Computed values

In the lab, In2Te3 (sphalerite, high-temperature, F-43m) shows a band gap of 1.0 eV (298 K, approximate). DFT-HSE06 gives monoclinic In2Te3 (space group Cc) a theoretical band gap of 1.21 eV.